orthorhombic MgRuPtSn (Pmmm)
functional: DFT-r2SCAN
remark: metallic, and in good metals electrons carry most of the heat
K/μ: 2.23
longitudinal sound velocity: 4.83 km s⁻¹
shear sound velocity: 2.56 km s⁻¹
mean sound speed: 2.86 km s⁻¹
Debye temperature (Θ<sub>D</sub>): 338 K
minimum phonon thermal conductivity: 0.87 W m⁻¹ K⁻¹

cubic Sr<sub>2</sub>PdHfO<sub>6</sub> (Fm-3m)
functional: DFT-r2SCAN
K/μ: 1.74
longitudinal sound velocity: 6.60 km s⁻¹
shear sound velocity: 3.76 km s⁻¹
mean sound speed: 4.18 km s⁻¹
Debye temperature (Θ<sub>D</sub>): 531 K
minimum phonon thermal conductivity: 1.4 W m⁻¹ K⁻¹

orthorhombic Y<sub>3</sub>Mg<sub>2</sub>Ru (Cmmm)
functional: DFT-r2SCAN
remark: metallic, and in good metals electrons carry most of the heat
K/μ: 1.94
longitudinal sound velocity: 4.50 km s⁻¹
shear sound velocity: 2.49 km s⁻¹
mean sound speed: 2.77 km s⁻¹
Debye temperature (Θ<sub>D</sub>): 282 K
minimum phonon thermal conductivity: 0.62 W m⁻¹ K⁻¹

orthorhombic Ba<sub>2</sub>AuSe (Pmmn)
functional: r2SCAN+rVV10
remark: metallic, and in good metals electrons carry most of the heat
K/μ: 2.16
longitudinal sound velocity: 2.96 km s⁻¹
shear sound velocity: 1.59 km s⁻¹
mean sound speed: 1.77 km s⁻¹
Debye temperature (Θ<sub>D</sub>): 160 K
minimum phonon thermal conductivity: 0.31 W m⁻¹ K⁻¹